Computed values

crystal, space group, system, method, remark, result
tetragonal Rb₂ZrBr₅Cl, "I4mm, No. 107", -, LDA, doubtful, electron band mass 0.97 m_0
Ti2Pt3Cu3, R32, "(10-10) surface, 4.0 Å film", r²SCAN+rVV10, -, D(E) averaged from about 0.2 eV below to about 0.2 eV above EF 0.669 states/eV per atom